RuOI2 (Immm) was studied in r2SCAN+rVV10, where its E$_f$ equals -0.5 eV/atom.

Within r2SCAN meta-GGA, Ga$_3$Cs (I$\bar{4}$m2) is found to have an E$_f$ of -0.2 eV/atom.

IrUO$_6$ (R$\bar{3}$) was studied in r2SCAN meta-GGA, where its E$_f$ equals -1.9 eV/atom.

ReO$_2$ (P4$_2$/mnm) was studied in r2SCAN meta-GGA, where its E$_f$ equals -1.5 eV/atom. When ReO2 (phase not stated) is measured, the formation enthalpy is -425 kJ/mol.

YSCl (Pmmn) was studied in r2SCAN+D4, where its E$_f$ equals -2.5 eV/atom.

Within GGA-PBE, InSb$_2$Te (R$\bar{3}$m) is found to have an E$_f$ of 0.0 eV/atom.

Within r2SCAN+rVV10, W2CCl2 (R-3m) is found to have an E$_f$ of -0.3 eV/atom.

BaLi$_2$GeSe$_4$ (I$\bar{4}$2m) was studied in r2SCAN meta-GGA, where its E$_f$ equals -1.3 eV/atom.

Within GGA-PBE, VPbTlS$_4$ (I222) is found to have an E$_f$ of -0.6 eV/atom.

Within GGA-PBE, GaPt$_6$Cr (Fm$\bar{3}$m) is found to have an E$_f$ of -0.3 eV/atom.

Within DFT-LDA, WSnS$_2$Se$_2$ (Cm) (remark: doubtful: it includes the strain energy of another functional's geometry) is found to have an E$_f$ of -0.4 eV/atom.

Within GGA-PBE, CoNb$_4$P (P4/mcc) is found to have an E$_f$ of -0.5 eV/atom.